DFT results

formula, symmetry, system, theory, remark, result
quartz (SiO2), "P3221, no. 154", defect pair of hydrogen at an interstitial site and silicon-site arsenic (H_i–As_Si), HSE06, -, "binding energy (E_F at midgap, > 0 is attractive) 2.28 eV; binding energy (E_F at the CBM, > 0 is attractive) -0.42 eV; binding energy (neutral defects, > 0 is attractive) 4.51 eV"
zinc selenide ZnSe, -, defect pair of a zinc monovacancy and selenium-site nitrogen (VZn–NSe), r2SCAN, N_Se–v_Zn can rearrange into a lower defect, "binding energy ((N_Se-V_Zn)⁻² from N_Se⁻¹ + V_Zn⁻¹, > 0 is attractive) -0.06 eV; binding energy ((N_Se-V_Zn)⁻³ from N_Se⁻¹ + V_Zn⁻², > 0 is attractive) -1.53 eV"
α-Al2O3, "R-3c, no. 167", defect pair of hydrogen at an interstitial site and aluminum-site magnesium (H_i–Mg_Al), PBE0, -, "binding energy ((Mg_Al-H_i)⁺² from Mg_Al⁺¹ + H_i⁺¹, > 0 is attractive) 0.60 eV; binding energy ((Mg_Al-H_i)⁰ from Mg_Al⁻¹ + H_i⁺¹, > 0 is attractive) 0.75 eV; binding energy ((Mg_Al-H_i)⁻² from Mg_Al⁻¹ + H_i⁻¹, > 0 is attractive) -0.32 eV"
monoclinic HfO2, P21/c, In on Hf's site next to S on O's site, PBE0, a level of In_Hf–S_O may be missing, "binding energy ((In_Hf-S_O)⁺³ from In_Hf⁻¹ + S_O⁺⁴, > 0 is attractive) 1.75 eV; binding energy ((In_Hf-S_O)⁺¹ from In_Hf⁻¹ + S_O⁺², > 0 is attractive) 1.01 eV; binding energy ((In_Hf-S_O)⁻¹ from In_Hf⁻¹ + S_O⁰, > 0 is attractive) 0.70 eV"
ZnTe, F-43m, Cl on Te's site next to a vacancy of Te, HSE06, v_Te can rearrange into a lower defect, "binding energy ((Cl_Te-V_Te)⁺³ from Cl_Te⁺¹ + V_Te⁺², > 0 is attractive) -0.52 eV"
Si, -, defect pair of fluorine at an interstitial site and a platinum substitutional (F_i–Pt_Si), HSE06, -, "binding energy (E_F at the VBM, > 0 is attractive) 0.38 eV; binding energy (E_F at midgap, > 0 is attractive) 0.82 eV; binding energy (E_F at the CBM, > 0 is attractive) 0.70 eV; binding energy (neutral defects, > 0 is attractive) 1.29 eV"
4H-SiC, "P63mc, no. 186", defect pair of fluorine at an interstitial site and antisite carbon on the silicon sublattice (F_i–C_Si), HSE06, the host may rearrange around C_Si–F_i(+1); C_Si–F_i can rearrange into a lower defect, "binding energy (E_F at the VBM, > 0 is attractive) 1.20 eV; binding energy (E_F at midgap, > 0 is attractive) -0.06 eV"
Ge, -, defect pair of oxygen at an interstitial site and an indium substitutional (O_i–In_Ge), HSE06, -, "binding energy ((In_Ge-O_i)⁻¹ from In_Ge⁻¹ + O_i⁰, > 0 is attractive) -0.07 eV"
beta-Si3N4, -, defect pair of silicon-site titanium and silicon-site carbon (TiSi–CSi), HSE06, -, "binding energy (E_F at the VBM, > 0 is attractive) 0.64 eV; binding energy (E_F at midgap, > 0 is attractive) 0.31 eV; binding energy (neutral defects, > 0 is attractive) 0.31 eV"
h-BN, P63/mmc, Al on B's site next to B on N's site, HSE06, Al_B–B_N(+4) may not be converged; B_N(+1) may not be converged, "binding energy (E_F at the VBM, > 0 is attractive) 3.28 eV"
gallium arsenide GaAs, -, defect pair of gallium-site tin and gallium-site beryllium (SnGa–BeGa), r2SCAN, -, "binding energy ((Be_Ga-Sn_Ga)⁰ from Be_Ga⁻¹ + Sn_Ga⁺¹, > 0 is attractive) 0.30 eV"
sinoite (Si2N2O), -, defect pair of hydrogen at an interstitial site and silicon-site phosphorus (H_i–P_Si), r2SCAN, some electrons of P_Si–H_i(-4) may be the host's own; P_Si–H_i(-4) may not be converged; the host may rearrange around P_Si–H_i(-4); some electrons of P_Si(-3) may be the host's own, "binding energy ((P_Si-H_i)⁻⁴ from P_Si⁻³ + H_i⁻¹, > 0 is attractive) -0.27 eV"